La6In2ON [Fm-3m, No. 225] by r²SCAN+rVV10 → permittivity at 633 nm (ε1) -6.8, permittivity at 633 nm (ε2) 18
bixbyite scandium(III) oxide, V_Sc-mediated Mg_Sc diffusion, q=-4 by DFT-r2SCAN (remark: The guest and the vacancy have formal charges of one sign, so they may repel, and be kept together only by the definition; this method missed its lab check) → migration barrier (in all three dimensions) 2.37 eV
Rb3PaSe8 [I-42m, No. 121] by r²SCAN+rVV10 shifted to the HSE06 gap → refractive index at long wavelengths 2.34, electronic permittivity 5.46, refractive index at 589 nm 2.66, birefringence at long wavelengths 0.354, birefringence at 589 nm 0.400, onset of direct absorption at 1 per μm 2.28 eV
niobium digermanide (NbGe2) [I4/mmm, No. 139] by DFT-HSE06 → lowest optical phonon at the zone centre (negative if imaginary) 156.2 cm⁻¹
CaAgFeF6 [P4_2nm, No. 102] by r²SCAN+U → mean Bader basin volume (Ag) 19.9 Å³, mean Bader basin volume (Ca) 12.1 Å³, mean Bader basin volume (Fe) 7.3 Å³, mean Bader basin volume (F) 15.5 Å³
NaBaPbNbO6 [F-43m] by rev-vdW-DF2 → mean electron mass 0.29 electron masses
Au3AgIn3Sb2 [I-4m2, No. 119], biaxially strained by -1% in the (110) plane by DFT-HSE06 → theoretical band gap 0.00 eV
Rb3Dy3TeS8 [R-3m, No. 166] by DFT-HSE06 (remark: 4f levels left out) → theoretical band gap 2.48 eV